DFT results

DFT-r2SCAN gives VO₂F (P1, triclinic) a hole mass 17° off the (010) normal of 2.1 mₑ, a hole effective mass at 3° from [101] of 4.6 mₑ and a hole effective mass mh* at 25° from the (100) normal of 37 mₑ.
r2SCAN+U+rVV10 gives the thallium manganese chloride TlMn₂Cl₅ (Cmcm, orthorhombic) a b-axis hole effective mass of 11 mₑ, a mh* along c of 11 mₑ and an effective hole mass parallel to a of 29 mₑ.
r2SCAN+U predicts that the calcium chromium oxide Ca₂Cr₂O₇ (C2/m, monoclinic) has a hole effective mass mh* at 3° from the (100) normal of 6.3 mₑ, a mh at 3° to [001] of 25 mₑ and a b-axis hole effective mass of 26 mₑ.
r2SCAN+rVV10 gives K₄PoSe (P4/mmm, tetragonal) an in-plane (ab) hole effective mass of 2.0 mₑ.
r2SCAN+U+rVV10 gives the cesium cadmium vanadium chloride CsCd₂VCl₈ (P1̄, triclinic) a hole effective mass at 11° from [111̄] of 9.5 mₑ and a hole effective mass mh* at 21° from the (100) normal of 20 mₑ.
r2SCAN+U predicts that the rubidium potassium uranium chloride Rb₂KUCl₈ (P2/m, monoclinic) has a hole effective mass at 9° from [101̄] of 6.8 mₑ and a hole effective mass at 23° from [101] of 22 mₑ.
DFT-r2SCAN predicts that the yttrium scandium platinum antimonide YScPt₂Sb₂ (Pm, monoclinic) has a hole effective mass at 10° from the a axis of 0.29 mₑ, a hole eff. mass (10° from ab-plane normal) of 0.31 mₑ and a b-axis hole effective mass of 0.32 mₑ.
DFT-r2SCAN predicts that Ba₄B₈TeO₁₉ (Cc, monoclinic) has a hole effective mass at 17° from [101] of 9.6 mₑ, a hole effective mass at 14° from [101̄] of 21 mₑ and a b-axis hole effective mass of 37 mₑ.